{"compound": "Pd₄AuB", "space_group": "C2/m, no. 12", "method": "r2SCAN", "volume of the unit cell (24 atoms) [Å³]": 343.0, "volume per atom [Å³]": 14.29}